Calculated properties

With r2SCAN+SOC, we obtain for the (110) surface of Mg$_5$ZnGa$_4$ [P4/mmm, #123] (9.3 Å thick) (remark: doubtful: it includes the strain energy of another functional's geometry) a surface energy of 0.68 J/m².